GaPOSe3 (P1, No. 1) by r2SCAN (remark: signs depend on the cell's orientation) -> piezoelectric stress coefficient (e11) 0.11 C/m², piezoelectric stress coefficient (e12) 0.12 C/m², piezoelectric stress coefficient (e13) 0.04 C/m², piezoelectric stress coefficient (e14) 0.02 C/m², piezoelectric stress coefficient (e15) -0.05 C/m², piezoelectric stress coefficient (e16) -0.04 C/m²
chalcopyrite-type LiPN2 by r2SCAN (remark: signs depend on the cell's orientation) -> piezoelectric stress coefficient (e14) 0.19 C/m², piezoelectric stress coefficient (e36) 0.97 C/m²
ordered Ga0.875Al0.125P (F-43m, No. 216) by r2SCAN (remark: signs depend on the cell's orientation) -> piezoelectric stress coefficient (e14) 0.12 C/m²
BiGaPd2Zr2 (I-42d, No. 122) by r2SCAN (remark: signs depend on the cell's orientation) -> piezoelectric stress coefficient (e14) -0.19 C/m², piezoelectric stress coefficient (e36) -0.11 C/m²
Cr4FeCuS8 (F-43m, No. 216) by r²SCAN+U and HSE06 (remark: signs depend on the cell's orientation) -> piezoelectric stress coefficient (e14) -0.03 C/m²